r²SCAN gives cubic FeNiRhGa (space group F-43m) a saturation magnetization of 0.96 T and a degree of spin polarisation at the Fermi energy of -60 %. r²SCAN gives tetragonal LiPuOSe (space group P4/nmm) a saturation magnetization of 0.82 T. r²SCAN+U+rVV10 predicts that tetragonal NaLiCoBr4 (space group I-4) has a saturation magnetization of 0.17 T. r²SCAN+U gives tetragonal Ag2CrF6 (space group P4_2/mnm) a saturation magnetization of 0.18 T and a degree of spin polarisation at the Fermi energy of 100 %. r²SCAN predicts that tetragonal Y5Cu2In (space group I4/mcm) has a saturation magnetization of 0.10 T and a degree of spin polarisation at the Fermi energy of 9 %. r²SCAN gives orthorhombic LiCo5Al6 (space group Cmmm) a saturation magnetization of 0.062 T and a degree of spin polarisation at the Fermi energy of 22 %. r²SCAN gives CaY2Au (space group Cmcm) a saturation magnetization of 0.099 T and a degree of spin polarisation at the Fermi energy of 3 %. r²SCAN+U+rVV10 gives Ge2VBr6 (space group C2/m) a saturation magnetization of 0.14 T.